Computed values

r²SCAN+rVV10 with HSE06 band edges gives orthorhombic BaPdS₂(110) on trigonal MgI₂(0001) a valence band lineup (BaPdS₂ measured from MgI₂) of 2.70 eV and a conduction band lineup (BaPdS₂ measured from MgI₂) of -0.235 eV.